First-principles data

According to r2SCAN+rVV10, tetragonal ThBiSb (space group #129) has a volume of the unit cell of 184.3 Å³, a number of formula units Z of 2 and a volume per atom of 30.71 Å³. At the DFT-r2SCAN level, LiRhSiO4 (space group Imma, no. 74) shows a volume of the unit cell of 270.2 Å³ and a number of formula units Z of 4. At the SG4 level, rhombohedral KGeBi (space group #160) shows a volume of the unit cell (hexagonal axes) of 300.4 Å³, a number of atoms in the cell of 9 and a volume per atom of 33.37 Å³. At the DFT-PBEsol level, tetragonal InAl$_2$NP$_2$ (space group #119) shows a volume of the unit cell (12 atoms) of 211.6 Å³ and a volume per atom of 17.64 Å³. At the DFT-r2SCAN level, rhombohedral MnHgSe$_2$ (space group #166) shows a volume of the unit cell (hexagonal axes, 12 atoms) of 291.2 Å³ and a volume per atom of 24.27 Å³. At the DFT-r2SCAN level, tetragonal Na$_2$PdCl$_4$ (space group #130) shows a volume of the unit cell of 685.4 Å³, a number of atoms in the cell of 28 and a volume per atom of 24.48 Å³. At the DFT-r2SCAN level, monoclinic SnPtSe$_4$ (space group #10) shows a volume of the unit cell of 146.8 Å³ and a number of formula units Z of 1. According to DFT-r2SCAN, tetragonal Cd$_4$ZnGa (space group #123) (remark: doubtful: two programs disagree under PBEsol) has a volume of the unit cell (Z = 1) of 120.2 Å³. At the r2SCAN+rVV10 level, C7H10FO7PS (space group P-1) shows a volume of the unit cell of 511.4 Å³ and a number of formula units Z of 2. According to DFT-r2SCAN, cubic Zr$_3$Ni$_{20}$B$_6$ (space group #225) has a volume of the unit cell (Z = 4) of 1190 Å³. At the DFT-r2SCAN level, orthorhombic Cu$_5$Sb$_4$Te$_5$ (space group #44) shows a volume of the unit cell of 780.9 Å³ and a number of formula units Z of 2. According to TM, tetragonal In$_4$AsSb$_3$ (space group #115) has a volume of the unit cell of 262.4 Å³ and a number of formula units Z of 1. According to DFT-r2SCAN, trigonal TcBe$_8$Al$_3$ (space group #156) has a volume of the unit cell (Z = 1) of 119.5 Å³. At the DFT-r2SCAN level, hexagonal Sc$_4$SbS$_3$ (space group #194) shows a volume of the unit cell of 310.1 Å³ and a number of formula units Z of 2. At the DFT-r2SCAN level, NaBiGa2O6 (space group R3) shows a volume of the unit cell (hexagonal axes, 30 atoms) of 339.3 Å³ and a volume per atom of 11.31 Å³. According to DFT-HSE06, hexagonal Na$_2$O$_2$ (space group #189) has a volume of the unit cell (Z = 3) of 147.5 Å³.